Simulation summary

With r2SCAN+SOC, we obtain for rhombohedral antimony selenide (remark: The undoped crystal's own electrons and holes change the coefficient by 10 μV/K or more up to 10¹⁸ per cm³ at 300 K, up to 10¹⁹ at 600 K and up to 10²⁰ at 900 K, and the second set's often at heavier doping and lower temperature too. Those values hang on the gap, and on giving electrons and holes the same relaxation time. r2SCAN usually makes a gap too narrow. HSE06 gives these bands a gap of 0.19 eV) a relaxation-time-normalized electrical conductivity of the undoped crystal parallel to the a axis at 300 K of 0.11 ×10¹⁸ per Ω m s, a relaxation-time-normalized electrical conductivity of the undoped crystal parallel to the a axis at 600 K of 0.74 ×10¹⁸ per Ω m s, a relaxation-time-normalized electrical conductivity of the undoped crystal parallel to the a axis at 900 K of 2.3 ×10¹⁸ per Ω m s, an undoped electrical conductivity over relaxation time along the c axis at 300 K of 0.086 ×10¹⁸ per Ω m s, an undoped electrical conductivity over relaxation time along the c axis at 600 K of 0.42 ×10¹⁸ per Ω m s and an undoped electrical conductivity over relaxation time along the c axis at 900 K of 1.1 ×10¹⁸ per Ω m s.

With r2SCAN+SOC, we obtain for HgCdSeS [R3m] (remark: The undoped crystal's own electrons and holes change the coefficient by 10 μV/K or more up to 10¹⁸ per cm³ at 300 K, up to 10¹⁹ at 600 K and up to 10²⁰ at 900 K, and the second set's often at heavier doping and lower temperature too. Those values, of which some even have their sign reversed, hang on the gap, and on giving electrons and holes the same relaxation time. r2SCAN usually makes a gap too narrow. HSE06 gives these bands a gap of 0.58 eV) a relaxation-time-normalized electrical conductivity of the undoped crystal parallel to the a axis at 300 K of 0.079 ×10¹⁸ per Ω m s, a relaxation-time-normalized electrical conductivity of the undoped crystal parallel to the a axis at 600 K of 0.69 ×10¹⁸ per Ω m s, a relaxation-time-normalized electrical conductivity of the undoped crystal parallel to the a axis at 900 K of 1.7 ×10¹⁸ per Ω m s, an undoped electrical conductivity over relaxation time along the c axis at 300 K of 0.041 ×10¹⁸ per Ω m s, an undoped electrical conductivity over relaxation time along the c axis at 600 K of 0.41 ×10¹⁸ per Ω m s and an undoped electrical conductivity over relaxation time along the c axis at 900 K of 1.1 ×10¹⁸ per Ω m s.

Calculations on tetragonal Ca4Bi2Te [I-42d] with r2SCAN+SOC (remark: The undoped crystal's own electrons and holes change the coefficient by 10 μV/K or more up to 10¹⁸ per cm³ at 900 K, and the second set's often at heavier doping and lower temperature too. Those values hang on the gap, and on giving electrons and holes the same relaxation time. r2SCAN usually makes a gap too narrow. HSE06 gives these bands a gap of 1.19 eV) yield a relaxation-time-normalized electrical conductivity of the undoped crystal parallel to the a axis at 600 K of 0.00072 ×10¹⁸ per Ω m s, a relaxation-time-normalized electrical conductivity of the undoped crystal parallel to the a axis at 900 K of 0.030 ×10¹⁸ per Ω m s, an undoped electrical conductivity over relaxation time along the c axis at 600 K of 0.00052 ×10¹⁸ per Ω m s and an undoped electrical conductivity over relaxation time along the c axis at 900 K of 0.025 ×10¹⁸ per Ω m s.

With r2SCAN+SOC, we obtain for BaSrAg2P2 [P-3m1] (remark: The undoped crystal's own electrons and holes change the coefficient by 10 μV/K or more up to 10¹⁹ per cm³ at 600 K and up to 10¹⁹ at 900 K, and the second set's often at heavier doping and lower temperature too. Those values hang on the gap, and on giving electrons and holes the same relaxation time. r2SCAN usually makes a gap too narrow. HSE06 gives these bands a gap of 0.72 eV) an intrinsic σ/τ at 300 K of 0.0024 ×10¹⁸ per Ω m s, an intrinsic σ/τ at 600 K of 0.27 ×10¹⁸ per Ω m s and an intrinsic σ/τ at 900 K of 1.6 ×10¹⁸ per Ω m s.

With r2SCAN+SOC, we obtain for monoclinic Cu2HgSnTe2Se2 [C2] (remark: The undoped crystal's own electrons and holes change the coefficient by 10 μV/K or more up to 10¹⁹ per cm³ at 300 K, up to 10²⁰ at 600 K and up to 10²⁰ at 900 K, and the second set's often at heavier doping and lower temperature too. Those values, of which some even have their sign reversed, hang on the overlap, and on giving electrons and holes the same relaxation time. r2SCAN can close a real gap. HSE06 gives these bands a gap of 0.27 eV) an intrinsic σ/τ at 300 K of 1.8 ×10¹⁸ per Ω m s, an intrinsic σ/τ at 600 K of 4.4 ×10¹⁸ per Ω m s and an intrinsic σ/τ at 900 K of 7.8 ×10¹⁸ per Ω m s.

Calculations on orthorhombic Ba2PtO3 [Immm] with HSE06+SOC yield an intrinsic σ/τ at 900 K of 0.00068 ×10¹⁸ per Ω m s.

Calculations on trigonal Cu2InGaO4 [P-3m1] with r2SCAN+SOC (remark: The undoped crystal's own electrons and holes change the coefficient by 10 μV/K or more up to 10¹⁸ per cm³ at 600 K and up to 10¹⁹ at 900 K, and the second set's often at heavier doping and lower temperature too. Those values, of which some even have their sign reversed, hang on the gap, and on giving electrons and holes the same relaxation time. r2SCAN usually makes a gap too narrow. HSE06 gives these bands a gap of 1.86 eV) yield a relaxation-time-normalized electrical conductivity of the undoped crystal parallel to the a axis at 600 K of 0.0080 ×10¹⁸ per Ω m s, a relaxation-time-normalized electrical conductivity of the undoped crystal parallel to the a axis at 900 K of 0.17 ×10¹⁸ per Ω m s, an undoped electrical conductivity over relaxation time along the c axis at 600 K of 0.0067 ×10¹⁸ per Ω m s and an undoped electrical conductivity over relaxation time along the c axis at 900 K of 0.14 ×10¹⁸ per Ω m s.

With HSE06+SOC, we obtain for orthorhombic ScInTe3 [Cmc21] an intrinsic σ/τ at 600 K of 0.0015 ×10¹⁸ per Ω m s and an intrinsic σ/τ at 900 K of 0.041 ×10¹⁸ per Ω m s.

Calculations on monoclinic CrP2 (chromium diphosphide) [C2/m] with r2SCAN+SOC (remark: The undoped crystal's own electrons and holes change the coefficient by 10 μV/K or more up to 10²¹ per cm³ at 300 K, up to 10²¹ at 600 K and up to 10²¹ at 900 K, and the second set's often at heavier doping and lower temperature too. Those values hang on the overlap, and on giving electrons and holes the same relaxation time. r2SCAN can close a real gap. HSE06 gives these bands no gap) yield a σ/τ (undoped, best-conducting axis, 300 K) of 190 ×10¹⁸ per Ω m s, a σ/τ (undoped, best-conducting axis, 600 K) of 190 ×10¹⁸ per Ω m s, a σ/τ (undoped, best-conducting axis, 900 K) of 190 ×10¹⁸ per Ω m s, a second-largest eigenvalue of the σ/τ tensor at zero doping and 300 K of 61 ×10¹⁸ per Ω m s, a second-largest eigenvalue of the σ/τ tensor at zero doping and 600 K of 60 ×10¹⁸ per Ω m s and a second-largest eigenvalue of the σ/τ tensor at zero doping and 900 K of 60 ×10¹⁸ per Ω m s.

Calculations on CdIn2Se4 [I-42m] with HSE06+SOC yield an intrinsic σ/τ at 900 K of 0.00028 ×10¹⁸ per Ω m s.

With r2SCAN+SOC, we obtain for BiIn2Te4 [P4/nnc] (remark: The undoped crystal's own electrons and holes change the coefficient by 10 μV/K or more up to 10¹⁸ per cm³ at 900 K, and the second set's often at heavier doping and lower temperature too. Those values hang on the gap, and on giving electrons and holes the same relaxation time. r2SCAN usually makes a gap too narrow. HSE06 gives these bands a gap of 1.17 eV) a relaxation-time-normalized electrical conductivity of the undoped crystal parallel to the a axis at 600 K of 0.0016 ×10¹⁸ per Ω m s, a relaxation-time-normalized electrical conductivity of the undoped crystal parallel to the a axis at 900 K of 0.046 ×10¹⁸ per Ω m s, an undoped electrical conductivity over relaxation time along the c axis at 600 K of 0.00022 ×10¹⁸ per Ω m s and an undoped electrical conductivity over relaxation time along the c axis at 900 K of 0.0074 ×10¹⁸ per Ω m s.

With HSE06+SOC, we obtain for orthorhombic BaAu2SiS4 [I222] an intrinsic σ/τ at 900 K of 0.00014 ×10¹⁸ per Ω m s.

With HSE06+SOC, we obtain for triclinic ZnGa2Te3Se [P1] an intrinsic σ/τ at 900 K of 0.00022 ×10¹⁸ per Ω m s.

With HSE06+SOC, we obtain for orthorhombic Ag2GeSiTe4 [Fmm2] a relaxation-time-normalized electrical conductivity of the undoped crystal parallel to the a axis at 300 K of 0.00061 ×10¹⁸ per Ω m s, a relaxation-time-normalized electrical conductivity of the undoped crystal parallel to the a axis at 600 K of 0.098 ×10¹⁸ per Ω m s, a relaxation-time-normalized electrical conductivity of the undoped crystal parallel to the a axis at 900 K of 0.72 ×10¹⁸ per Ω m s, an intrinsic b-axis conductivity per unit relaxation time (σ_b/τ) at T = 300 K of 0.00018 ×10¹⁸ per Ω m s, an intrinsic b-axis conductivity per unit relaxation time (σ_b/τ) at T = 600 K of 0.029 ×10¹⁸ per Ω m s and an intrinsic b-axis conductivity per unit relaxation time (σ_b/τ) at T = 900 K of 0.24 ×10¹⁸ per Ω m s.

With r2SCAN+SOC, we obtain for trigonal Ba3TeS2 [P-3m1] a relaxation-time-normalized electrical conductivity of the undoped crystal parallel to the a axis at 900 K of 0.00033 ×10¹⁸ per Ω m s and an undoped electrical conductivity over relaxation time along the c axis at 900 K of 0.00024 ×10¹⁸ per Ω m s.

With HSE06+SOC, we obtain for cubic MgHg3Te4 [P-43m] an intrinsic σ/τ at 300 K of 0.00012 ×10¹⁸ per Ω m s, an intrinsic σ/τ at 600 K of 0.031 ×10¹⁸ per Ω m s and an intrinsic σ/τ at 900 K of 0.24 ×10¹⁸ per Ω m s.

With HSE06+SOC, we obtain for SbSe2 [C2/m] an intrinsic σ/τ at 600 K of 0.00021 ×10¹⁸ per Ω m s and an intrinsic σ/τ at 900 K of 0.015 ×10¹⁸ per Ω m s.

Calculations on monoclinic RhSbP [P21/c] with HSE06+SOC yield a σ/τ (undoped, best-conducting axis, 600 K) of 0.015 ×10¹⁸ per Ω m s, a σ/τ (undoped, best-conducting axis, 900 K) of 0.33 ×10¹⁸ per Ω m s, a second-largest eigenvalue of the σ/τ tensor at zero doping and 600 K of 0.0080 ×10¹⁸ per Ω m s, a second-largest eigenvalue of the σ/τ tensor at zero doping and 900 K of 0.17 ×10¹⁸ per Ω m s, a smallest principal value of intrinsic σ/τ at 600 K of 0.0056 ×10¹⁸ per Ω m s and a smallest principal value of intrinsic σ/τ at 900 K of 0.14 ×10¹⁸ per Ω m s.

Calculations on 2H-GeSi with r2SCAN+SOC (remark: The undoped crystal's own electrons and holes change the coefficient by 10 μV/K or more up to 10¹⁸ per cm³ at 600 K and up to 10¹⁹ at 900 K, and the second set's often at heavier doping and lower temperature too. Those values, of which some even have their sign reversed, hang on the gap, and on giving electrons and holes the same relaxation time. r2SCAN usually makes a gap too narrow. HSE06 gives these bands a gap of 0.91 eV) yield a relaxation-time-normalized electrical conductivity of the undoped crystal parallel to the a axis at 300 K of 2.9e-05 ×10¹⁸ per Ω m s, a relaxation-time-normalized electrical conductivity of the undoped crystal parallel to the a axis at 600 K of 0.034 ×10¹⁸ per Ω m s, a relaxation-time-normalized electrical conductivity of the undoped crystal parallel to the a axis at 900 K of 0.47 ×10¹⁸ per Ω m s, an undoped electrical conductivity over relaxation time along the c axis at 300 K of 1.5e-05 ×10¹⁸ per Ω m s, an undoped electrical conductivity over relaxation time along the c axis at 600 K of 0.019 ×10¹⁸ per Ω m s and an undoped electrical conductivity over relaxation time along the c axis at 900 K of 0.27 ×10¹⁸ per Ω m s.

With HSE06, we obtain for PrPdP [P63/mmc] a relaxation-time-normalized electrical conductivity of the undoped crystal parallel to the a axis at 300 K of 180 ×10¹⁸ per Ω m s, a relaxation-time-normalized electrical conductivity of the undoped crystal parallel to the a axis at 600 K of 180 ×10¹⁸ per Ω m s, a relaxation-time-normalized electrical conductivity of the undoped crystal parallel to the a axis at 900 K of 180 ×10¹⁸ per Ω m s, an undoped electrical conductivity over relaxation time along the c axis at 300 K of 50 ×10¹⁸ per Ω m s, an undoped electrical conductivity over relaxation time along the c axis at 600 K of 52 ×10¹⁸ per Ω m s and an undoped electrical conductivity over relaxation time along the c axis at 900 K of 57 ×10¹⁸ per Ω m s.

Calculations on monoclinic NiP2 [C2/c] with r2SCAN+SOC (remark: The undoped crystal's own electrons and holes change the coefficient by 10 μV/K or more up to 10¹⁹ per cm³ at 600 K and up to 10²⁰ at 900 K, and the second set's often at heavier doping and lower temperature too. Those values, of which some even have their sign reversed, hang on the gap, and on giving electrons and holes the same relaxation time. r2SCAN usually makes a gap too narrow) yield an intrinsic σ/τ at 300 K of 0.00072 ×10¹⁸ per Ω m s, an intrinsic σ/τ at 600 K of 0.21 ×10¹⁸ per Ω m s and an intrinsic σ/τ at 900 K of 1.7 ×10¹⁸ per Ω m s.

With r2SCAN+SOC, we obtain for ScNiP [Pnma] (remark: The undoped crystal's own electrons and holes change the coefficient by 10 μV/K or more up to 10²⁰ per cm³ at 300 K, up to 10²⁰ at 600 K and up to 10²¹ at 900 K, and the second set's often at heavier doping and lower temperature too. Those values, of which some even have their sign reversed, hang on the overlap, and on giving electrons and holes the same relaxation time. r2SCAN can close a real gap. HSE06 gives these bands no gap) an intrinsic σ/τ at 300 K of 11 ×10¹⁸ per Ω m s, an intrinsic σ/τ at 600 K of 16 ×10¹⁸ per Ω m s and an intrinsic σ/τ at 900 K of 23 ×10¹⁸ per Ω m s.

With HSE06+SOC, we obtain for Mg6Sn2Si [Immm] an undoped electrical conductivity over relaxation time along the c axis at 300 K of 0.0061 ×10¹⁸ per Ω m s, an undoped electrical conductivity over relaxation time along the c axis at 600 K of 0.41 ×10¹⁸ per Ω m s and an undoped electrical conductivity over relaxation time along the c axis at 900 K of 2.4 ×10¹⁸ per Ω m s.

Calculations on AgGaTeSe [Cc] with HSE06+SOC yield an intrinsic σ/τ at 600 K of 2.2e-05 ×10¹⁸ per Ω m s and an intrinsic σ/τ at 900 K of 0.0022 ×10¹⁸ per Ω m s.